Computed values

With optB88-vdW, we obtain for TiCl4 (P2/c) a cell volume V (10 atoms) of 246.0 Å³.